DFT results

formula; space group; case; theory; remark; lowest stable charge [e]
CaF₂; Fm3̄m, No. 225; point defect Y_Ca; HSE06; "the host may rearrange around Y_Ca(-1); shallow levels aren't counted"; -1
β-Ga2O3; C2/m; S on O's site next to a vacancy of Ga; HSE06; "S_O–v_Ga can rearrange into a lower defect; shallow levels aren't counted"; -3